In₅GaAs₂Sb₄ (C2, #5), (100) slab, t_film = 6.7 Å by r²SCAN -> average nearest-neighbor distance ⟨dNN⟩ 2.685 Å, film thickness t from the outermost nuclear positions 5.112 Å, minimum atomic pair distance r_min 2.590 Å
NaSmP₂S₆ (P2₁/c, #14) by HSE06 (remark: 4f levels left out) -> theoretical direct gap Eg^dir 3.88 eV
ordered AlTe₀.₅Se₀.₅ (P6̄m2, #187) by rev-vdW-DF2 -> theoretical smallest direct gap 1.079 eV
La₄FeSb₂Se₁₀ (Pbcm, #57) by PBE+D3 (remark: D3 may have made this false) -> formation energy from the elements -1.33 eV per atom
Ni2Al (C2/m) by r²SCAN -> ħω_p (intraband, unscreened) 4.70 eV, smallest principal value of unscreened ħω_p 3.09 eV, lowest bulk plasmon energy 18.97 eV, plasmonic FOM (−Re ε/Im ε) at 633 nm 0.43, solar energy absorption of an opaque layer 38 %, luminous transmittance T_lum for a 10 nm thin film 28 %
Li₃Y₂PuTe₆ (C2/m, #12) by r2SCAN+rVV10 -> me* along b 5.8 m_0, a-axis electron effective mass 17 m_0
RbKS (Pnma, #62), sulfur-site vacancy by r2SCAN+rVV10 with HSE06 band edges (remark: further charges may be stable) -> emission FWHM at 300 K for electron capture in charge state +2 0.39 eV
BaGa₄O₇ (Pmn2₁, #31), nitrogen atom occupying an oxygen lattice site, site 4b, x/a = 0.23, y/b = 0.85, z/c = 0.36 by r2SCAN with HSE06 band edges -> ε(1+/0) − Ev 0.86 eV, Ec − ε(1+/0) 3.72 eV, ε(0/1−) − Ev 2.04 eV, Ec − ε(0/1−) 2.54 eV
V₃WRu₂ (P4/mmm, #123) by r²SCAN -> average net Bader charge per V atom 1.00 e, average net Bader charge per W atom -0.70 e, average net Bader charge per Ru atom -1.14 e
Sc₄AlSnN (Cmcm, #63) by r²SCAN -> solar energy absorption of an opaque layer 50 %, luminous transmittance T_lum for a 10 nm thin film 31 %, spectral width of the hyperbolic regime 0.00 eV, average interband ε₂ between 800 and 2500 nm 26
KScIn2Br6 (R3), R3 order with 70% unlike pairs by GGA-PBEsol (remark: doubtful: a label or description may not fit the structure that was computed) -> ΔE relative to the R3 ordered structure (100% unlike pairs) 0.597 meV atom⁻¹
SrPbMnCl₆ (P3̄1c, #163) by r2SCAN+U+rVV10 -> zz component of the Mn electric-field-gradient tensor in its principal axis system -0.069 ×10²¹ V/m², manganese electric field gradient (EFG) asymmetry parameter 0.00, Mn NQCC (absolute value) 0.547 MHz, Mn NQR frequency ν_NQR (highest line) 0.164 MHz, zz component of the Cl electric-field-gradient tensor in its principal axis system 7.51 ×10²¹ V/m², chlorine electric field gradient (EFG) asymmetry parameter 0.75